Computed values

CuGe2Sb2 (space group No. 123) / r2SCAN+rVV10 / unit cell volume (5 atoms) 108.1 Å³
TaN (space group P-62m) / PBEsol / unit cell volume 67.26 Å³ / number of atoms in the cell 6
CaCu4P2 (space group No. 166) / r2SCAN / unit cell volume (hexagonal axes) 309.1 Å³ / number of formula units Z 3
MgCdS2 (space group No. 8) / SevenNet-0 (machine-learned potential) / unit cell volume 393.5 Å³ / number of formula units Z 4
Cr2WPt (space group No. 40) / SevenNet-0 (machine-learned potential) / unit cell volume (16 atoms) 224.5 Å³ / volume per atom 14.03 Å³
KLi5Bi2 (space group No. 156) / SG4 / unit cell volume 203.9 Å³ / number of formula units Z 1
ScSbSeTe2 (space group No. 8) / PBE+D3(BJ) / unit cell volume (20 atoms) 532.0 Å³
Cu6TaO8 (space group No. 22) / r2SCAN+U / unit cell volume (Z = 4) 762.0 Å³ / volume per atom 12.70 Å³
K2AgMnF6 (space group No. 225) / MACE-MPA-0 (machine-learned potential) / unit cell volume 660.0 Å³ / number of formula units Z 4
Co5Al6 (space group No. 71) / HSE12s / unit cell volume 260.4 Å³ / number of formula units Z 2
AlSiNSeF2 (space group No. 9) / r2SCAN+rVV10 / unit cell volume 2147 Å³ / number of formula units Z 24
SrHN (space group I4mm) / optB88-vdW / unit cell volume (Z = 2) 87.29 Å³ / volume per atom 14.55 Å³
wurtzite aluminium phosphide / r2SCAN / unit cell volume 82.28 Å³ / number of atoms in the cell 4
niobium(IV) telluride (space group No. 42) / r2SCAN+D3(BJ) / unit cell volume (12 atoms) 326.2 Å³ / volume per atom 27.19 Å³
Sr2ZnO3 (space group No. 71) / rigid-ion Morse (force field) / unit cell volume 179.7 Å³ / number of formula units Z 2
Rb3LuBrCl5 (space group P1) / HISS / unit cell volume 356.2 Å³ / number of formula units Z 1 / volume per atom 35.62 Å³